Computed values

Formula; Symmetry; Method; States at the Fermi level [per eV per atom]
Sr2AuSn; P21/m; r²SCAN; 0.56
Hf3MgRu4; #123; r²SCAN; 0.41
shandite-type In2Rh3S2; -; r²SCAN; 0.46
BaBiCa; #139; r2SCAN+rVV10; 0.13
TiNi3Zn2; P4/mmm; r²SCAN; 0.46
Pt3Ru2; #166; r²SCAN; 1.01
Cr2N6Pu3; #139; r²SCAN; 0.47
AgCa2In7; #115; r²SCAN; 0.20
Ga5In4Zn; #5; r²SCAN; 0.42
Ga2Pd7Pt2; #44; r²SCAN; 0.60
L21 GaNbNi2; -; r²SCAN; 0.52
AlTaTi; #62; r²SCAN; 0.68
Mg4Pd2Sc5; #55; r²SCAN; 0.90
Pt14CuGa; Amm2; r²SCAN; 1.29
AgNiSc2; #123; r²SCAN; 0.74
MnAuAl; P63/mmc; r²SCAN; 0.27
Ni2MnIn; I4/mmm; r²SCAN; 0.41
Ag3MgZn3; #176; r²SCAN; 0.26
HfLaRh; #129; r²SCAN; 0.99
NiSr4; #64; r2SCAN+rVV10; 0.66
B3Co10Ti; #225; r²SCAN; 0.75
B4MoV3; #25; r²SCAN; 0.38
CaNi2Zn10; Fmmm; r²SCAN; 0.37
PoSe5Sn6; #12; r2SCAN+rVV10; 0.002